Sc₈O₇ (Fm3̄m)
functional: PBEsol with the coupling to phonons
Sommerfeld coefficient: 41.68 mJ/(mol K²)

Al₃Ti₄N₇ (P3m1)
functional: PBEsol with the coupling to phonons
Sommerfeld coefficient: 14.66 mJ/(mol K²)

HfTcB2 (Pnma)
functional: PBEsol with the coupling to phonons
Sommerfeld coefficient: 4.99 mJ/(mol K²)

Ti₃VMoC₅ (R3m)
functional: PBEsol with the coupling to phonons
Sommerfeld coefficient: 11.12 mJ/(mol K²)